crystal  symmetry  case  functional  remark  result
YScZr$_{6}$Cu$_{4}$  I4mm, #107  -  HSEsol  -  mean atomic volume 19 Å^3/atom
Ni$_{5}$Ir  Cm, #8  -  r2SCAN  -  Ni 3d orbital occupancy per atom 8.8; normalized first moment of the occupied Ni 3d projected density of states about E$_{F}$ -2.28 eV; Ir 5d orbital occupancy per atom 8.0; normalized first moment of the occupied Ir 5d projected density of states about E$_{F}$ -3.91 eV
CsCrSnS$_{4}$  Pm, #6  119Sn Mössbauer effect  r2SCAN+rVV10  -  Sn Mössbauer isomer shift with respect to CaSnO$_{3}$ or SnO$_{2}$ 1.17 mm/s; quadrupole splitting (QS) at the Sn site 0.27 mm/s; principal EFG component V$_{zz}$ at the Sn site -3.18 ×10²¹ V/m²; EFG asymmetry parameter η at the Sn site 0.33
RbHgF$_{2}$  P-1, #2  -  HSEsol  -  calculated minimum direct energy gap 3.17 eV; density 6.18 g/cm³; E$_{compound}$ − E$_{competing}$ phases 57 meV per atom
Ti$_{2}$InAlC  P4/mmm, #123  -  LDA  -  density of states within about 0.2 eV of the Fermi energy 0.709 states/eV per atom
Ga$_{2}$Se$_{2}$S  Cc, #9  -  r2SCAN  -  static ε$_{r}$ 10
tetragonal Pb$_{2}$ZrTiO$_{6}$(110) [perovskite (100)]/cubic Ge(100)  -  -  r2SCAN+rVV10  -  work of separation 0.94 J/m^2; shortest film–substrate distance 1.90 Å; dipole potential step across the interface -1.63 eV
Ba$_{4}$As$_{2}$O  I4mm, #107  (100) surface, 7.6 Å thick layer  PBEsol  -  surface energy γ 0.6 J/m^2
LaSnOTe$_{2}$  P4/nmm, #129  -  r2SCAN+rVV10  -  imaginary part of the interband dielectric function at 0.5 eV 1.7; imaginary part of the interband dielectric function at 0.75 eV 1.9; imaginary part of the interband dielectric function at 1 eV 5.6; imaginary part of the interband dielectric function at 1.25 eV 4.7; imaginary part of the interband dielectric function at 1.5 eV 3.0; imaginary part of the interband dielectric function at 2 eV 5.7
lanthanum orthotantalate  C2/c, #15  -  r2SCAN  -  average atomic basin volume of lanthanum from Bader analysis 17.7 Å³; average atomic basin volume of tantalum from Bader analysis 9.8 Å³; average atomic basin volume of oxygen from Bader analysis 13.9 Å³
Rb$_{3}$AcU$_{2}$Te$_{6}$  C2/m, #12  -  r2SCAN+rVV10  -  E$_{f}$ -1.4 eV atom⁻¹
Ba$_{2}$Pt$_{3}$AuSn$_{4}$  P-4m2, #115  -  PET-OMat-S (machine-learned potential)  without LO-TO splitting  maximum zone-center phonon frequency (no LO-TO splitting) 156 cm⁻¹